Cs3YSc2Te6 in No. 12 | r2SCAN+rVV10 | mean Bader basin volume (Cs): 38.8 Å³ | mean Bader basin volume (Y): 16.6 Å³ | mean Bader basin volume (Sc): 12.2 Å³ | mean Bader basin volume (Te): 47.0 Å³
PdPt2Al2 in No. 127 | r2SCAN meta-GGA | plasma frequency: 5.62 eV | rms Fermi velocity: 8.44 ×10⁵ m/s | resistivity times mean free path: 13.7 ×10⁻¹⁶ Ω m² | lowest plasma frequency: 4.91 eV | highest plasma frequency: 6.82 eV | resistivity times mean free path along best axis: 8.67 ×10⁻¹⁶ Ω m²
CdInPSe in No. 160, at a temperature of 300 K | r2SCAN+rVV10 | frequency below which heat is carried (50%): 33 cm-1 | frequency below which heat is carried (90%): 80 cm-1
As2Te5 in C2/m, holes | HSE06+SOC | highest power factor over relaxation time (300 K): 5.5 ×10¹⁰ W/(m K² s) | highest power factor over relaxation time (600 K): 15 ×10¹⁰ W/(m K² s) | highest power factor over relaxation time (900 K): 23 ×10¹⁰ W/(m K² s)
Ba2CoVO6 in No. 225 | PBEsol+SOC (remark: doubtful: the run may have ended in a false, metastable or unconverged electronic or spin state) | calculated band gap: 0.00 eV
Sc2S3 in C2/c, holes | HSE06+SOC | Seebeck coefficient at 300 K (doping 1e+18 per cm³): 425 μV/K | Seebeck coefficient at 300 K (doping 1e+19 per cm³): 237 μV/K | Seebeck coefficient at 300 K (doping 1e+20 per cm³): 110 μV/K | Seebeck coefficient at 300 K (doping 1e+21 per cm³): 61 μV/K
MgNb3Ru4 in No. 139 | r2SCAN meta-GGA | nearest neighbours (Nb–Ru): 2.69 Å | nearest neighbours (Mg–Ru): 2.72 Å
AgZnGaTe3 in No. 20, temperature: 300 | r2SCAN meta-GGA | lattice thermal conductivity in its best direction at 300 K by the Boltzmann equation in r2SCAN: 3.19 W/(m K) | mean lattice thermal conductivity with one isotope of each element at 300 K by the Boltzmann equation in r2SCAN: 2.86 W/(m K) | share of the heat-carrying phonons' scattering that is by four-phonon collisions at 300 K by the Boltzmann equation in r2SCAN: 19.6 % | free path beyond which half of the heat is carried at 300 K by the Boltzmann equation in r2SCAN: 126.4 nm | lattice thermal conductivity along a at 300 K by the Boltzmann equation in r2SCAN: 2.42 W/(m K) | lattice thermal conductivity along b at 300 K by the Boltzmann equation in r2SCAN: 2.89 W/(m K)